First-principles data

1. ZnPdF4 (space group I-4, tetragonal): r2SCAN shifted to the HSE06 gap refractive index at 589 nm (across c) 1.75, refractive index at 589 nm (along c) 1.63
2. CaCuP2O7 (space group P21/c, monoclinic): r2SCAN+D4 energy of formation -2.45 eV per atom
3. CsSeH (space group P21/m, monoclinic): r2SCAN+rVV10 hole mass (along b) 0.90 m_e, hole mass (at 8° from the normal to the ab plane) 1.1 m_e, hole mass (at 8° from a) 1.8 m_e
4. LiLa2PtO6 (space group P21/c, monoclinic): r2SCAN meta-GGA electrons per atom (filled shells, O 2p) 4.8, band centre from the Fermi level (filled shells, O 2p) -2.62 eV
5. Y3Au4Sn4 (space group Immm, orthorhombic), 119Sn nuclear gamma resonance (NGR) spectrum: r2SCAN meta-GGA mean isomer shift against CaSnO3 or SnO2 1.67 mm/s
6. Ce4Pu3O12 (space group P-1, triclinic): r2SCAN+U sizes of spin moments (with spin-orbit coupling, Ce) 0.71 μB
7. amorphous Al52Si35Hf13 oxynitride with 50% N: r2SCAN+rVV10 (remark: a learned potential made the glass) density 4.18 g/cm³
8. Nb7Ru (space group I4/mmm, tetragonal): r2SCAN meta-GGA plasma energy (a) 7.0 eV, plasma energy (c) 5.5 eV
9. Cu4Zn3Ga (space group P4/mmm, tetragonal): r2SCAN meta-GGA absorption of a small sphere in water (400 to 700 nm) 19 μm²/μm³, absorption of a small sphere in water (700 to 1350 nm) 1.5 μm²/μm³
10. K3(B12H12)Cl (space group R-3m, rhombohedral): r2SCAN+SOC r2SCAN gap with the coupling 5.70 eV
11. Ti4Co5Ni (space group P4/mmm): r2SCAN meta-GGA volume 12.8 Å³ per atom
12. AgAsSe2(10-14) (space group R-3m, rhombohedral), AgAsSe2-terminated, with AgAsSe2 beneath: r2SCAN meta-GGA surface energy 0.24 J/m²
13. FePt2Ni8(100) (space group C2/m, monoclinic), 12.3 Å thick layer: r2SCAN meta-GGA net moment 0.93 μB per atom
14. PbCdF4 (space group P4/mmm, tetragonal), 5 GPa: HSE06 hybrid DFT calculated band gap 4.52 eV
15. SrCaGaAl (space group Amm2, orthorhombic): r2SCAN meta-GGA volume 30.1 Å³ per atom
16. TaZrCrMo3 (space group R3m, rhombohedral): HISS (remark: doubtful: the average over energy may be far from the value at the Fermi level itself, and can even change the other way) density of states within about 0.2 eV of the Fermi level 0.378 states/eV per atom
17. Ca2Hf7O16 (space group R-3, rhombohedral): r2SCAN meta-GGA shear modulus 98.8 GPa, Young's modulus 254 GPa, Poisson ratio 0.28, density 8.64 g/cm³, hydrostatic bulk modulus 195 GPa, universal anisotropy index 0.22 [measured: density 8.346 g/cm³ (powder)]
18. half-Heusler TiIrSb(100), Ir-terminated, with TiSb beneath, from the bulk band edges: HSE06 hybrid DFT surface ionization energy 5.06 eV
19. Sr3La3Zn2RuO12 (space group Cm): r2SCAN shifted to the HSE06 gap refractive index at 589 nm (at 12° from a) 2.23, refractive index at 589 nm (at 3° from b) 2.26, refractive index at 589 nm (at 25° from c) 2.30
20. Rb2NaP(10-10) (space group P63/mmc, hexagonal), 9.1 Å thick layer: BLYP surface electron affinity 1.05 eV
21. AgCd3Zr3F20 (space group P63/m, hexagonal): r2SCAN meta-GGA mean Bader charge (Ag) 1.33 e, mean Bader charge (Cd) 1.57 e, mean Bader charge (Zr) 2.91 e, mean Bader charge (F) -0.74 e
22. Ca2Ta2O7 (space group C2/m, monoclinic), Nd incorporated on the Ca sublattice: r2SCAN with HSE06 band edges zero phonon line (hole capture at charge 0) 5.07 eV, relaxation energy (hole capture at charge 0) 1.06 eV, mean phonon energy (hole capture at charge 0) 79 meV, lower bound on the Huang Rhys factor (hole capture at charge 0) 13.5, classical barrier to nonradiative capture (hole capture at charge 0) 3.79 eV, emission peak if radiative (hole capture at charge 0) 4.01 eV
23. Co2Pd2O7 (space group Fd-3m, cubic), evaluated at temperature T = 300 K: r2SCAN+U cubic forces at classical thermal displacements percent of harmonic 13, four phonon percent of heat carrying phonons scattering 6, tunnelling percent of conductivity 10
24. As5P, two-dimensional (2D) nanosheet: r2SCAN meta-GGA (remark: doubtful: it relaxed to a cell whose proportions differ from the given one's by over 8%) lowest optical phonon at the zone centre (negative if imaginary) 26.64 cm⁻¹